First-principles data

* CuRuRhNiAl₄ (Pmm2, No. 25): r2SCAN volume of the unit cell 102.6 Å³, number of atoms in the cell 8, volume per atom 12.82 Å³